PBE gives HgSe in Pa-3 a cell volume (Z = 8) of 444.5 Å³.
LDA gives PbBaBO₃Br in P3, trigonal a cell volume of 147.6 Å³ and a number of formula units Z of 1.
HSE06 predicts that TiLuNa₃O₅ in C2, monoclinic has a cell volume of 478.4 Å³, a number of formula units Z of 4 and a volume per atom of 11.96 Å³.
PBEsol gives TiAl₂BaO₆ in P4/mmm, tetragonal a cell volume of 102.8 Å³, a number of formula units Z of 1 and a volume per atom of 10.28 Å³.
LDA gives BaZnBiF in P4/nmm a cell volume of 184.6 Å³ and a number of atoms in the cell of 8.
r²SCAN predicts that Sc₄CaO₆ in Cmcm, orthorhombic has a cell volume (44 atoms) of 510.4 Å³.
PBEsol gives PdGdMg₂ in I4/mmm, tetragonal a cell volume of 160.5 Å³ and a number of formula units Z of 2.
LDA predicts that Sn₃NbTi₂Hf₂ in C2/m, monoclinic has a cell volume (32 atoms) of 612.2 Å³.